Calculations on AlGa₃PAs₃ (P3m1, No. 156) with GGA-PBEsol yield a lowest optical phonon at the zone centre (negative if imaginary) of 48.94 cm⁻¹. With r²SCAN, we obtain for Ga₃Ti₂Hf₄C₃ (C2/c, No. 15) a mean Bader basin volume (Hf) of 13.6 Å³, a mean Bader basin volume (Ti) of 9.7 Å³, a mean Bader basin volume (Ga) of 22.9 Å³ and a mean Bader basin volume (C) of 13.7 Å³. Calculations on amorphous In₂O₃-SiO₂-ZnO (molar ratio 78.6:10.7:10.7) with r2SCAN+rVV10 (remark: a learned potential made the glass) yield a harmonic heat capacity (500 K) of 0.432 J/(g K) and a harmonic heat capacity (600 K) of 0.445 J/(g K). Calculations on BaLuIn2 (P4/mmm) with OFR2 (remark: doubtful: it includes the strain energy of another functional's geometry) yield a formation energy of -0.5 eV per atom. Calculations on Cs3ScPu2Se6 (C2/m) with r2SCAN+rVV10 yield an energy above hull of 12 meV/atom, a cohesive energy of 4.35 eV/atom, a density of 6.07 g/cm³ and a formation energy with spin-orbit coupling of -1.819 eV/atom. With r2SCAN+rVV10, we obtain for amorphous ZnO-Ga₂O₃-SiO₂ (molar ratio 69:19:11.9) (remark: a learned potential made the glass) an electronic dielectric constant of 3.59 and a static dielectric constant of 10.7. With r²SCAN, we obtain for K₂ZrN₆H₁₂ (R3̄c, No. 167) (remark: without LO-TO splitting) a highest zone-center phonon of 3519 cm⁻¹. Calculations on Np₂BaCsO₇ (P4/mmm, No. 123) with r²SCAN yield an energy above hull of 90 meV/atom, a cohesive energy of 5.91 eV/atom, a density of 6.98 g/cm³ and a formation energy with spin-orbit coupling of -3.106 eV/atom. Calculations on a (101̄0) slab of wurtzite lithium chloride with the study of adsorption in HSE06+D4 (starting from r2SCAN's structures) yield an adsorption energy of H by HSE06+D4 of 2.22 eV. Calculations on TiLi₈O₆ (P6₃cm, No. 185) with HSE06 yield a calculated band gap of 6.0 eV. Calculations on Eu₂CmTaO₆ (P2₁/c, No. 14) with r²SCAN yield a nearest neighbours (Ta–O) of 2.00 Å, a nearest neighbours (Cm–O) of 2.32 Å and a nearest neighbours (Eu–O) of 2.45 Å. Calculations on K4PuO5 (P-1) with r²SCAN yield a magnetisation of 0.13 T. With r²SCAN, we obtain for Ca2CuO2F2 (I4/mmm) (remark: may be too low, without LO-TO splitting) a highest phonon frequency of 603 cm-1. Calculations on C₈H₆N₂O₂Te₄ (P1̄, No. 2) with HSE06+D3(BJ) yield a density of states within about 0.4 eV of the Fermi level of 0.068 states/eV per atom. With r²SCAN, we obtain for W substituting for Mn (next to 4 Co and 4 Mn) in Mn2CoAl (F-43m) (1 in 16) a lattice constant a of 5.944 Å, a mean distance from the doped site to its 8 nearest neighbours of 2.545 Å and a change in volume per atom of 1.916 %. Calculations on Cd₂CaSr (Amm2, No. 38) (same cell size and shape as SrCaAg₂) with SCAN yield a density of states within about 0.2 eV of the Fermi level of 0.799 states/eV per atom and a mean Fermi velocity of 4.541 10⁵ m/s. With r²SCAN, we obtain for RbV₃O₁₂Se₂ (P6₃, No. 173) a mean Bader charge (Rb) of 0.92 e, a mean Bader charge (V) of 2.32 e, a mean Bader charge (Se) of 2.15 e and a mean Bader charge (O) of -1.02 e. With r²SCAN, we obtain for RuMo₂ (I4/mmm, No. 139) a formation energy of 0.2 eV per atom. Calculations on Be₂MgP₂ (P3̄m1, No. 164) (for T = 300 K) with r²SCAN yield a lattice thermal conductivity (a) of 15 W/(m K), a lattice thermal conductivity (b) of 15 W/(m K) and a lattice thermal conductivity (c) of 11 W/(m K). Calculations on S_Se in magnesium selenate (I4̄, No. 82) (on 1 of 8 sublattice sites) with r²SCAN yield a substitution energy of -3.4 eV. With r2SCAN with HSE06 band edges, we obtain for Be_B in K₄B₁₀O₁₉H₄ (C2/c, No. 15) (8f site at (0.04, 0.34, 0.83)) (remark: further charges may be stable) a zero phonon line (electron capture at charge 0) of 5.23 eV, a mean phonon energy (electron capture at charge 0) of 125 meV, an emission peak if radiative (electron capture at charge 0) of 3.64 eV and an emission width at 300 K (electron capture at charge 0) of 1.06 eV. Calculations on YCaAsSe (R3m, No. 160) (for T = 300 K) with r2SCAN+rVV10 yield a lattice thermal conductivity (a) of 11 W/(m K), a lattice thermal conductivity (b) of 11 W/(m K) and a lattice thermal conductivity (c) of 7.1 W/(m K). With HSE06, we obtain for V_Ca in Al₂Ca₃As₄ (C2/c, No. 15) (8f site at (0.12, 0.37, 0.98)) a transition level above valence band (0/-1) of 0.01 eV, a transition level below conduction band (0/-1) of 1.72 eV, a transition level above valence band (-1/-2) of 0.06 eV and a transition level below conduction band (-1/-2) of 1.67 eV. With r²SCAN, we obtain for Zn₆PdTi (P4/mmm, No. 123) a volume of 14 Å³ per atom.